Task: estimate the PET-OMAD-S (machine-learned potential) result for rock-salt HfC [Fm-3m].
Answer: mean coefficient of linear thermal expansion at T = 300 K 6.658 ppm/K, Grüneisen coefficient at a temperature of 300 K 1.745, heat capacity at 300 K under constant pressure 38.76 J/(mol K) and entropy at 298.15 K 41.58 J/(mol K)
In experiments on it, the linear thermal expansion coefficient is 6.6 10⁻⁶/K (B1 (NaCl), MC_x), the heat capacity is 37.4 J/(mol K) (B1) and the standard entropy is 39.5 J/(mol K) (cubic, 298 K).